Computed values

CeTe₃ (cerium tritelluride) in Cmcm, no. 63; DFT (LDA); conventional cell volume 464.3 Å³; number of atoms in the cell 16
Hf₂Co in P3̄m1, no. 164; hybrid DFT (HSE06) (remark: doubtful); unit cell volume (Z = 2) 107.1 Å³